DFT results

crystal & space group & functional & result \\
\hline
Sc$_{6}$Fe$_{2}$Zn & Immm, #71 & DFT-r2SCAN & mean net atomic charge of Sc from Bader analysis 1.12 e; mean net atomic charge of Fe from Bader analysis -2.20 e; mean net atomic charge of Zn from Bader analysis -2.34 e \\
Y$_{4}$AlSi$_{4}$ & C2/m, #12 & DFT-r2SCAN & mean net atomic charge of Y from Bader analysis 1.52 e; mean net atomic charge of Al from Bader analysis 0.59 e; mean net atomic charge of Si from Bader analysis -1.66 e \\
C12H24Br2N6S3Zn & R3 & r2SCAN+rVV10 & mean net atomic charge of N from Bader analysis -1.30 e; mean net atomic charge of H from Bader analysis 0.22 e; mean net atomic charge of Zn from Bader analysis 0.97 e; mean net atomic charge of C from Bader analysis 0.31 e; mean net atomic charge of S from Bader analysis -0.23 e; mean net atomic charge of Br from Bader analysis -0.70 e \\
Fe$_{5}$RhIr$_{2}$ & I4/mmm, #139 & DFT-r2SCAN & mean net atomic charge of Fe from Bader analysis 0.55 e; mean net atomic charge of Rh from Bader analysis -0.62 e; mean net atomic charge of Ir from Bader analysis -1.06 e \\
Cs$_{2}$TlCl$_{5}$ & Pnma, #62 & r2SCAN+rVV10 & mean net atomic charge of Cs from Bader analysis 0.88 e; mean net atomic charge of Tl from Bader analysis 1.38 e; mean net atomic charge of Cl from Bader analysis -0.63 e \\
C$_{2}$H$_{5}$N$_{11}$O$_{2}$ & P$\bar{1}$, #2 & r2SCAN+rVV10 & mean net atomic charge of C from Bader analysis 1.52 e; mean net atomic charge of H from Bader analysis 0.52 e; mean net atomic charge of O from Bader analysis -0.46 e; mean net atomic charge of N from Bader analysis -0.43 e \\
Rb2UBr5F & No. 8 & r2SCAN+U & mean net atomic charge of Rb from Bader analysis 0.89 e; mean net atomic charge of U from Bader analysis 2.36 e; mean net atomic charge of Br from Bader analysis -0.68 e; mean net atomic charge of F from Bader analysis -0.72 e \\
ZnMnScS4 & Imma & DFT-r2SCAN & mean net atomic charge of Zn from Bader analysis 1.00 e; mean net atomic charge of Mn from Bader analysis 1.36 e; mean net atomic charge of Sc from Bader analysis 1.88 e; mean net atomic charge of S from Bader analysis -1.06 e \\
La$_{2}$PtGe & P2$_{1}$/m, #11 & DFT-r2SCAN & mean net atomic charge of La from Bader analysis 1.49 e; mean net atomic charge of Pt from Bader analysis -1.63 e; mean net atomic charge of Ge from Bader analysis -1.35 e \\
CoIrSi & Pnma & DFT-r2SCAN & mean net atomic charge of Co from Bader analysis 0.24 e; mean net atomic charge of Ir from Bader analysis -1.44 e; mean net atomic charge of Si from Bader analysis 1.20 e \\
C$_{10}$H$_{32}$CoN$_{6}$O$_{16}$S$_{2}$ & P$\bar{1}$, #2 & r2SCAN+U+rVV10 & mean net atomic charge of N from Bader analysis -1.34 e; mean net atomic charge of H from Bader analysis 0.45 e; mean net atomic charge of Co from Bader analysis 1.50 e; mean net atomic charge of C from Bader analysis 0.55 e; mean net atomic charge of O from Bader analysis -1.34 e; mean net atomic charge of S from Bader analysis 4.07 e \\
Y$_{3}$Au$_{4}$Ge$_{2}$Si$_{2}$ & Immm, #71 & DFT-r2SCAN & mean net atomic charge of Y from Bader analysis 1.73 e; mean net atomic charge of Au from Bader analysis -0.91 e; mean net atomic charge of Ge from Bader analysis -0.90 e; mean net atomic charge of Si from Bader analysis 0.13 e \\
La$_{2}$Pt$_{3}$SnSi$_{4}$ & P$\bar{4}$m2, #115 & DFT-r2SCAN & mean net atomic charge of La from Bader analysis 1.58 e; mean net atomic charge of Pt from Bader analysis -1.70 e; mean net atomic charge of Sn from Bader analysis 0.16 e; mean net atomic charge of Si from Bader analysis 0.45 e \\
Ba$_{2}$PtIn & Cm, #8 & r2SCAN+rVV10 & mean net atomic charge of Ba from Bader analysis 0.91 e; mean net atomic charge of Pt from Bader analysis -1.54 e; mean net atomic charge of In from Bader analysis -0.27 e \\
Sr$_{2}$GaGeTe$_{5}$ & Cmc2$_{1}$, #36 & r2SCAN+rVV10 & mean net atomic charge of Sr from Bader analysis 1.47 e; mean net atomic charge of Ga from Bader analysis 0.67 e; mean net atomic charge of Ge from Bader analysis 0.47 e; mean net atomic charge of Te from Bader analysis -0.82 e \\
Ba2YTaS6 & Fm-3m & r2SCAN+rVV10 & mean net atomic charge of Ba from Bader analysis 1.58 e; mean net atomic charge of Y from Bader analysis 1.99 e; mean net atomic charge of Ta from Bader analysis 2.31 e; mean net atomic charge of S from Bader analysis -1.24 e \\